First-principles data

| crystal | symmetry | system | functional | remark | dissociative adsorption barrier of gas-phase N2 (RPBE) [eV] | activation barrier E_a for N2(ads) dissociation calculated with the RPBE functional [eV] | RPBE transition-state energy for N2 dissociation [eV] | dissociative chemisorption energy of N2 with fragments on neighbouring sites at the RPBE level [eV] |
|---|---|---|---|---|---|---|---|---|
| YNiGa | Pnma | (101) surface | RPBE | on (101), nearest to Ni | 0.39 | 1.01 | 0.39 | -0.60 |